* Cd3ZnO4 (space group Pmn21): r²SCAN minimum zinc–oxygen bond distance d_min 1.97 angstrom, minimum cadmium–oxygen bond distance d_min 2.18 angstrom
* LiRh3Sn5 (space group Pbcm): r²SCAN minimum lithium–rhodium bond distance d_min 2.63 angstrom, minimum rhodium–tin bond distance d_min 2.64 angstrom